{"formula": "CsAlTe₂", "sg": "Ama2, #40", "xc": "PBEsol", "remark": "without LO-TO splitting", "highest zone-center phonon [cm-1]": 363}
{"formula": "Cs₂MnBr₄", "sg": "I4/mmm, #139", "xc": "PBEsol", "remark": "not the ground state; without LO-TO splitting", "highest zone-center phonon [cm-1]": 161}
{"formula": "Zr3PdPt2Zn3In3", "sg": "Imm2", "case": "at 10 GPa", "xc": "r2SCAN", "remark": "without LO-TO splitting", "highest zone-center phonon [cm-1]": 230}
{"formula": "YAuF₆", "sg": "R3̄, #148", "xc": "r2SCAN", "remark": "doubtful: it relaxed to a cell whose proportions differ from the given one's by over 8%; without LO-TO splitting", "highest zone-center phonon [cm-1]": 548}
{"formula": "BaYMnTe₄", "sg": "P2₁/m, #11", "xc": "r²SCAN+rVV10", "remark": "has imaginary modes; without LO-TO splitting", "highest zone-center phonon [cm-1]": 237}
{"formula": "MnNiF6", "sg": "R-3", "xc": "PBEsol", "remark": "without LO-TO splitting", "highest zone-center phonon [cm-1]": 565}
{"formula": "BaCo2(PO4)2", "sg": "P-3", "xc": "r²SCAN+U", "remark": "without LO-TO splitting", "highest zone-center phonon [cm-1]": 1196}
{"formula": "Ti₄InGaC₂", "sg": "R3̄m, #166", "xc": "PBEsol", "remark": "without LO-TO splitting", "highest zone-center phonon [cm-1]": 655}